DFT results

According to r²SCAN, AlHfZn11 (space group C2/m) has a N_5d(EF) of Hf in states/(eV·Hf atom) of 0.97, a N_3d(EF) of Zn in states/(eV·Zn atom) of 0.006 and a N_3p(EF) of Al in states/(eV·Al atom) of 0.19.